| crystal | space group | functional | result |
|---|---|---|---|
| rhombohedral CuSbTe2 | R-3m | SevenNet-0 (machine-learned potential) | unit cell volume (hexagonal axes, Z = 3) 311.4 Å³ |
| cubic BAs | F-43m | AM05 | unit cell volume 108.9 Å³; number of formula units Z 4 |
| CdInAlTe4 | I-4 | r²SCAN | unit cell volume 482.9 Å³; number of formula units Z 2 |
| Ba2SrSeO6 | Fm-3m | HSE06 | unit cell volume (Z = 4) 585.1 Å³; volume per atom 14.63 Å³ |